{"formula": "PtPd3", "sg": "P-6m2", "xc": "HISS", "calculated band gap [eV]": 0.0}
{"formula": "lanthanum manganese antimonide La₄Mn₃Sb₈", "sg": "I4̄2m", "xc": "HSE06", "calculated band gap [eV]": 0.0}
{"formula": "magnesium vanadium sulfide MgV₂S₆", "sg": "C2/m", "case": "biaxially strained by -3% in the (001) plane", "xc": "SOGGA11-X", "calculated band gap [eV]": 3.1}